Calculated properties

GaIn2 (P-3m1) / r²SCAN / unit cell volume 70.92 Å³ / number of formula units Z 1
Ti2N2O (Cmc21) / MACE-MPA-0 (machine-learned potential) / unit cell volume (Z = 4) 337.0 Å³
Sr4Br3Cl5 (Pm) / HSE / unit cell volume (12 atoms) 392.7 Å³ / volume per atom 32.72 Å³
SrAlB2O6 (R-3) / GGA-PBEsol / unit cell volume (hexagonal axes) 323.5 Å³ / number of formula units Z 3
A15 tantalum metal / PET-OMat-S (machine-learned potential) / unit cell volume 148.8 Å³ / number of atoms in the cell 8
NbWRuCu (Pmm2) / PET-OMat-S (machine-learned potential) / unit cell volume (Z = 1) 60.25 Å³
Hf10Ge9TeO40 (C2) / r²SCAN / unit cell volume (120 atoms) 1261 Å³
L10 iron platinum / GGA-PBE / unit cell volume (Z = 1) 27.99 Å³